First-principles data

r2SCAN+rVV10 gives CsErSiS4 (P212121) a shear elastic modulus of 15.5 GPa, a modulus of elasticity in tension of 39.7 GPa, a lateral contraction ratio ν of 0.28, a density ρ of 4.16 g cm⁻³, a bulk modulus B of 29.1 GPa and an elastic anisotropy (universal index) of 1.5. Measurements on CsErSiS4 (orthorhombic) find a density of 4.085 g/cm³ (from X-ray cell).

r2SCAN predicts that MoRu₇Co₂ (Cm) has a near-Fermi-level density of states (DOS, window half-width ≈ 0.4 eV) of 1.014 states/eV per atom.